Task: estimate the HSEsol result for CsPtH2 (No. 63) (at the lattice parameters of FrPtH2).
Answer: lowest ω_opt(Γ) (< 0 if imaginary) 10.17 1/cm

Q: What does r2SCAN+U give for In3CrF6 (R-3)?
A: The average frequency weighted by the In partial VDOS is 70 1/cm, the average frequency weighted by the Cr partial VDOS is 326 1/cm and the average frequency weighted by the F partial VDOS is 250 1/cm.

Q: What does HSE06 with spin–orbit coupling give for electrons as charge carriers in Rb2GeSe3 (No. 12)?
A: The Seebeck coefficient (1e+18 cm⁻³ doping, 900 K) is -649 μV K⁻¹, the Seebeck coefficient (1e+19 cm⁻³ doping, 900 K) is -451 μV K⁻¹, the Seebeck coefficient (1e+20 cm⁻³ doping, 900 K) is -257 μV K⁻¹ and the Seebeck coefficient (1e+21 cm⁻³ doping, 900 K) is -84 μV K⁻¹.

Task: estimate the r²SCAN result for the (110) HfRhPdSn surface (No. 216) (9.2 Å thin film).
Answer: E_vac − EF 4.2 eV

Task: estimate the HSE06 result for a Mo vacancy in MoFe2P12 (No. 60) (remark: further charges may be stable).
Answer: (-/0) thermodynamic transition level above the valence band edge 0.46 eV and (-/0) thermodynamic transition level below the conduction band edge 0.18 eV

Task: estimate the r2SCAN+rVV10 result for Gd2GeBr2 (No. 164).
Answer: V/N 30 Å^3/atom

Task: estimate the r2SCAN with spin–orbit coupling result for hole carriers in BaInAsO (No. 26) (remark: The undoped crystal's own electrons and holes change the coefficient by 10 μV/K or more up to 10¹⁸ per cm³ at 600 K and up to 10¹⁹ at 900 K, and the second set's often at heavier doping and lower temperature too. Those values hang on the gap, and on giving electrons and holes the same relaxation time. r2SCAN usually makes a gap too narrow. HSE06 gives these bands a gap of 1.08 eV).
Answer: Seebeck coefficient (1e+18 cm⁻³ doping, 900 K) 68 μV K⁻¹, Seebeck coefficient (1e+19 cm⁻³ doping, 900 K) 427 μV K⁻¹, Seebeck coefficient (1e+20 cm⁻³ doping, 900 K) 258 μV K⁻¹ and Seebeck coefficient (1e+21 cm⁻³ doping, 900 K) 89 μV K⁻¹

Task: estimate the r²SCAN result for Ba8Ge2P (C2/m).
Answer: magnetic moment 0.2 Bohr magnetons per atom